Q: What does DFT-PBEsol give for a neutral molybdenum vacancy defect (site 1 of 2) in HfTiMo2N2 [No. 6] (24-atom supercell, elemental reference states)?
A: The formation energy is 2.5 eV.

Q: What does r²SCAN+D3(BJ) give for a neutral gold vacancy defect (site 2 of 2) in ScAuO3 [No. 65] (30-atom supercell, elemental reference states)?
A: The formation energy is 4.3 eV.

Q: What does DFT-r2SCAN give for a neutral carbon vacancy defect (site 2 of 2) in HfNb2Ti3C6 [No. 12] (36-atom supercell, elemental reference states)?
A: The formation energy is 0.8 eV.

Q: What does DFT-r2SCAN give for a neutral Sn vacancy in L12 Pd3Sn [Pm-3m] (Sn-rich)?
A: The formation energy is 3.6 eV.

Task: estimate the DFT-r2SCAN result for a neutral carbon vacancy defect in LaNiC2 [No. 38] (μ_C at the C-rich limit).
Answer: formation energy 1.7 eV

Task: estimate the DFT-PBEsol result for a neutral antimony vacancy defect (7-fold site) in La3ZrSb5 [No. 193] (36-atom supercell, elemental reference states).
Answer: formation energy 2.2 eV

Q: What does DFT-r2SCAN give for a neutral nitrogen vacancy defect in Y4InN3 [No. 194] (μ_N at the N-rich limit)?
A: The formation energy is 4.5 eV.

Q: What does DFT-r2SCAN give for a neutral boron vacancy defect in Tb2RuB6 [No. 55] (Wyckoff site 4h, x = 0.11, y = 0.97, z = 0.5, boron-rich growth)?
A: The formation energy is 2.5 eV.

Q: What does PET-OMAD-S (machine-learned potential) give for a neutral platinum vacancy defect (site 2 of 5) in Y2Pt8P [No. 8] (33-atom supercell, elemental reference states)?
A: The formation energy is 1.6 eV.

Q: What does DFT-PBEsol give for a neutral chlorine vacancy defect in K2AgVCl6 [No. 164] (30-atom supercell, elemental reference states)?
A: The formation energy is 2.1 eV.

Task: estimate the MACE-MPA-0 (machine-learned potential) result for a neutral magnesium vacancy defect (site 3 of 3) in Mg3ZrIr4 [No. 123] (32-atom supercell, elemental reference states).
Answer: formation energy 3.0 eV

Q: What does DFT-HSE06 give for a neutral interstitial nitrogen atom in Hf4TiCrC4 [No. 12] (30-atom supercell, elemental reference states) (remark: doubtful: it includes the strain energy of another functional's geometry)?
A: The formation energy is -3.2 eV.

Task: estimate the DFT-r2SCAN result for a neutral nitrogen vacancy defect in ThHf2N3 [No. 164] (μ_N at the N-rich limit).
Answer: formation energy 4.0 eV

Task: estimate the DFT-HSE06 result for a neutral interstitial carbon atom in Zr8NO3 [No. 12] (36-atom supercell, elemental reference states) (remark: doubtful: it includes the strain energy of another functional's geometry).
Answer: formation energy -1.1 eV

Q: What does r²SCAN+rVV10 give for a neutral oxygen vacancy defect in WO(P2O7) [No. 12] (Wyckoff 4i, x = 0.24, y = 0, z = 0.88, oxygen-rich growth)?
A: The formation energy is 3.6 eV.

Q: What does DFT-PBEsol give for a neutral mercury antisite on the cadmium site (site 2 of 4) in MgCd4HgS6 [No. 8] (36-atom supercell, elemental reference states)?
A: The formation energy is 0.9 eV.

Q: What does SCAN+rVV10 give for a neutral rhodium vacancy defect in MgLaRh4 [No. 216] (24-atom supercell, elemental reference states) (remark: doubtful: it includes the strain energy of another functional's geometry)?
A: The formation energy is 1.4 eV.

Q: What does PET-OMat-S (machine-learned potential) give for a neutral hydrogen vacancy defect in TaSe2H [No. 160] (28-atom supercell, elemental reference states) (remark: doubtful: it includes the strain energy of another functional's geometry)?
A: The formation energy is 0.6 eV.

Task: estimate the r²SCANh result for a neutral oxygen vacancy defect in In2WO6 [No. 150] (μ_O at the O-rich limit).
Answer: formation energy 4.4 eV

Q: What does DFT-PBEsol give for a neutral nickel vacancy defect in LaScNi4 [No. 216] (24-atom supercell, elemental reference states)?
A: The formation energy is 1.8 eV.

Q: What does DFT-PBEsol give for a neutral zirconium antisite on the palladium site in Zr6PtPd [No. 200] (32-atom supercell, elemental reference states)?
A: The formation energy is 1.8 eV.

Q: What does DFT-r2SCAN give for a neutral copper vacancy defect in ε-Cu3Sb [No. 59] (lattice site 2a (0.25 0.25 0.22), μ_Cu at the Cu-rich limit)?
A: The formation energy is -0.2 eV.

Q: What does PET-OMat-S (machine-learned potential) give for a neutral N vacancy (next to 2 Ca, 3 Hf and 1 Sc) in CaScHf2N4 [Imma] (32-atom cell, from the pure elements)?
A: The formation energy is 4.1 eV.

Q: What does MACE-MPA-0 (machine-learned potential) give for a neutral tantalum vacancy defect in a sheet of Ta2MoS5Se (36-atom supercell, elemental reference states)?
A: The formation energy is 5.0 eV.

Q: What does DFT-r2SCAN give for a neutral Zr-on-Hf antisite (next to 4 S) in Hf3ZrS7Te [Pm] (24-atom cell, from the pure elements) (remark: doubtful: it includes the strain energy of another functional's geometry)?
A: The formation energy is 0.0 eV.

Task: estimate the MS-B86bl result for a neutral selenium vacancy defect (next to 2 Mo and 1 Ti) in TiMo2NbSe8 [No. 25] (24-atom supercell, elemental reference states) (remark: doubtful: it includes the strain energy of another functional's geometry).
Answer: formation energy 1.9 eV

Q: What does DFT-r2SCAN give for a neutral Sr vacancy in SrNb2O4 [Pbcm] (Sr-rich)?
A: The formation energy is 3.3 eV.

Q: What does DFT-PBEsol give for a neutral Pt-on-Rh antisite in YScRhPt [P4mm] (32-atom cell, from the pure elements)?
A: The formation energy is -0.6 eV.

Task: estimate the DFT-r2SCAN result for a neutral Al vacancy in AuAl [P21/m] (site 2e at 0.55 0.25 0.32, Al-rich).
Answer: formation energy 1.1 eV

Task: estimate the SCAN+rVV10 result for a neutral zinc vacancy defect (site 1 of 2) in Zn3GeSb4 [No. 121] (32-atom supercell, elemental reference states) (remark: doubtful: it includes the strain energy of another functional's geometry).
Answer: formation energy 1.6 eV

Task: estimate the DFT-HSE06 result for a neutral Ge vacancy (next to 8 Ti and 2 W) in Ti4WGe3 [C2/c] (32-atom cell, from the pure elements) (remark: doubtful: it includes the strain energy of another functional's geometry).
Answer: formation energy 4.2 eV

Q: What does DFT (LDA) give for a neutral aluminum antisite on the phosphorus site (next to 1 Al and 3 In) in InAlPAs [No. 160] (32-atom supercell, elemental reference states) (remark: doubtful: it includes the strain energy of another functional's geometry)?
A: The formation energy is 2.6 eV.